Simulation summary

compound	space group	method	result
marcasite-type OsSb2	-	r2SCAN0	cell volume V (6 atoms) 126.6 Å³
CsCuZrTe3	#10	r2SCAN+rVV10	cell volume V 396.1 Å³; number of atoms in the cell 12
Ir3PdP	I4/mmm	r2SCAN	cell volume V 291.6 Å³; number of atoms in the cell 20
KY2NbO6	#12	MACE-MPA-0 (machine-learned potential)	cell volume V 582.1 Å³; number of formula units Z 4; volume per atom 14.55 Å³
Ni5MgAs	#123	r2SCAN	cell volume V (7 atoms) 86.12 Å³
CaMg2	I4/mmm	PBEsol	cell volume V (Z = 2) 164.9 Å³
NaMoO2	#166	PBEsol	cell volume V (hexagonal axes) 122.2 Å³; number of atoms in the cell 12
Zr3ZnN2	#194	r2SCAN	cell volume V 178.3 Å³; number of formula units Z 2